Q: What does r2SCAN+U give for F5Li2Mo (C2/m, No. 12)?
A: The theoretical density is 3.59 g/cm³ and the energy above the convex hull of competing phases is 82 meV atom⁻¹.

Q: What does r2SCAN+rVV10 give for KSb2 (C2/m)?
A: The theoretical density is 4.46 g/cm³, the energy above the convex hull of competing phases is -11 meV atom⁻¹ and the E_coh per atom is 2.56 eV atom⁻¹.

Q: What does r2SCAN+rVV10 give for PtSbSr (I41md, No. 109)?
A: The theoretical density is 8.47 g/cm³, the energy above the convex hull of competing phases is -68 meV atom⁻¹, the E_coh per atom is 4.69 eV atom⁻¹ and the N(E_F) is 0.35 per eV per atom.

Q: What does r2SCAN+U give for Ba2Co2O5 (Cm)?
A: The theoretical density is 5.83 g/cm³.

Task: estimate the DFT-PBE result for AlF4In (P6222, No. 180).
Answer: theoretical density 2.41 g/cm³, energy above the convex hull of competing phases 54 meV atom⁻¹ and E_coh per atom 4.59 eV atom⁻¹

Q: What does DFT-r2SCAN give for CoLaSi (P4/nmm, No. 129)?
A: The theoretical density is 6.18 g/cm³, the energy above the convex hull of competing phases is -69 meV atom⁻¹, the E_coh per atom is 5.08 eV atom⁻¹ and the N(E_F) is 0.30 per eV per atom.

Task: estimate the DFT-PBEsol result for Sc6Zr2Fe (I4/mmm).
Answer: theoretical density 4.40 g/cm³ and N(E_F) 1.23 per eV per atom

Task: estimate the r2SCAN+rVV10 result for AgNO3 (R3c, No. 161).
Answer: theoretical density 4.70 g/cm³, energy above the convex hull of competing phases -63 meV atom⁻¹ and E_coh per atom 3.64 eV atom⁻¹
In experiments on AgNO3 (orthorhombic, Pbca), the density is 4.35 g/cm³.

Q: What does r2SCAN+rVV10 give for PSi (P63/mmc, No. 194)?
A: The theoretical density is 2.38 g/cm³ and the E_coh per atom is 4.35 eV atom⁻¹.
When PSi (Cmc21) is measured, the density is 2.4 g/cm³ (powder).

Task: estimate the DFT-r2SCAN result for AgHg (Pnma, No. 62).
Answer: theoretical density 12.92 g/cm³, energy above the convex hull of competing phases 48 meV atom⁻¹, E_coh per atom 1.62 eV atom⁻¹ and N(E_F) 0.31 per eV per atom

Q: What does DFT-r2SCAN give for MnRu (Pm-3m, No. 221)?
A: The theoretical density is 9.66 g/cm³, the energy above the convex hull of competing phases is -21 meV atom⁻¹, the E_coh per atom is 4.88 eV atom⁻¹ and the N(E_F) is 0.48 per eV per atom.

Q: What does r2SCAN+rVV10 give for ClPd2S3 (C2/m, No. 12)?
A: The theoretical density is 4.82 g/cm³, the energy above the convex hull of competing phases is 26 meV atom⁻¹ and the E_coh per atom is 3.65 eV atom⁻¹.

Task: estimate the DFT-r2SCAN result for HgCo2O4 (Fd-3m).
Answer: theoretical density 8.53 g/cm³, energy above the convex hull of competing phases 39 meV atom⁻¹ and E_coh per atom 4.06 eV atom⁻¹

Q: What does DFT-PBE give for half-Heusler CuMgSb?
A: The theoretical density is 5.70 g/cm³, the energy above the convex hull of competing phases is -66 meV atom⁻¹, the E_coh per atom is 2.85 eV atom⁻¹ and the N(E_F) is 0.15 per eV per atom.

Task: estimate the r2SCAN+D4 result for BrH4OP (Cm, No. 8).
Answer: theoretical density 2.05 g/cm³ and energy above the convex hull of competing phases 136 meV atom⁻¹

Q: What does r2SCAN+rVV10 give for AgCl6NaPb2 (R3, No. 146)?
A: The theoretical density is 4.54 g/cm³, the energy above the convex hull of competing phases is 60 meV atom⁻¹ and the E_coh per atom is 3.20 eV atom⁻¹.

Task: estimate the DFT-r2SCAN result for B4Co4Lu (P42/n, No. 86).
Answer: theoretical density 8.54 g/cm³ and N(E_F) 0.259 per eV per atom

Q: What does r2SCAN+rVV10 give for AgCl6KMg2 (Pmc21, No. 26)?
A: The theoretical density is 3.08 g/cm³, the energy above the convex hull of competing phases is 36 meV atom⁻¹ and the E_coh per atom is 3.47 eV atom⁻¹.

Task: estimate the DFT-r2SCAN result for As2K2Ni (Cmcm, No. 63).
Answer: theoretical density 3.61 g/cm³, energy above the convex hull of competing phases -34 meV atom⁻¹ and E_coh per atom 2.95 eV atom⁻¹

Task: estimate the DFT-r2SCAN result for γ-HZr.
Answer: theoretical density 5.84 g/cm³, energy above the convex hull of competing phases -13 meV atom⁻¹, E_coh per atom 4.50 eV atom⁻¹ and N(E_F) 0.43 per eV per atom

Task: estimate the r2SCAN+rVV10 result for MoO3·H2O (Ama2, No. 40).
Answer: theoretical density 3.56 g/cm³ and E_coh per atom 4.79 eV atom⁻¹
In the lab, H2MoO4 (phase not stated) shows a density of 3.112 g/cm³.

Q: What does r2SCAN+rVV10 give for Cs2INa (Fm-3m, No. 225)?
A: The theoretical density is 3.09 g/cm³, the energy above the convex hull of competing phases is 158 meV atom⁻¹ and the E_coh per atom is 1.78 eV atom⁻¹.

Q: What does r2SCAN+rVV10 give for Bi2BrLiSr (I4/mmm, No. 139)?
A: The theoretical density is 6.83 g/cm³, the energy above the convex hull of competing phases is 40 meV atom⁻¹, the E_coh per atom is 3.12 eV atom⁻¹ and the N(E_F) is 0.24 per eV per atom.

Task: estimate the DFT-r2SCAN result for BaPd2Pb2 (I4/mmm).
Answer: theoretical density 9.34 g/cm³, E_coh per atom 3.74 eV atom⁻¹ and N(E_F) 0.65 per eV per atom

Task: estimate the DFT-r2SCAN result for F4HgSr (C2/c, No. 15).
Answer: theoretical density 6.49 g/cm³, energy above the convex hull of competing phases 5 meV atom⁻¹ and E_coh per atom 3.88 eV atom⁻¹

Q: What does DFT-r2SCAN give for Sr2CuGaO3S (P4/nmm)?
A: The theoretical density is 5.51 g/cm³, the energy above the convex hull of competing phases is 15 meV atom⁻¹ and the E_coh per atom is 4.94 eV atom⁻¹.

Q: What does DFT-PBEsol give for BaPt2Zn2 (I4/mmm)?
A: The theoretical density is 10.75 g/cm³ and the N(E_F) is 0.39 per eV per atom.

Task: estimate the r2SCAN+rVV10 result for F6ReTl2 (Fm-3m, No. 225).
Answer: theoretical density 7.68 g/cm³, energy above the convex hull of competing phases 35 meV atom⁻¹ and E_coh per atom 4.22 eV atom⁻¹

Q: What does r2SCAN+U+rVV10 give for ZnFeOCl3 (P-4m2)?
A: The theoretical density is 3.13 g/cm³ and the energy above the convex hull of competing phases is 42 meV atom⁻¹.

Task: estimate the DFT-r2SCAN result for GeRh2V (I4/mmm, No. 139).
Answer: theoretical density 10.02 g/cm³, energy above the convex hull of competing phases -36 meV atom⁻¹, E_coh per atom 5.39 eV atom⁻¹ and N(E_F) 0.73 per eV per atom

Task: estimate the DFT-r2SCAN result for Y2RhPt4Si3 (Ibam).
Answer: theoretical density 10.94 g/cm³, energy above the convex hull of competing phases 14 meV atom⁻¹, E_coh per atom 6.21 eV atom⁻¹ and N(E_F) 0.38 per eV per atom

Q: What does DFT-r2SCAN give for Ir2K3O9Y (P63/mmc, No. 194)?
A: The theoretical density is 5.87 g/cm³, the energy above the convex hull of competing phases is 26 meV atom⁻¹ and the E_coh per atom is 4.76 eV atom⁻¹.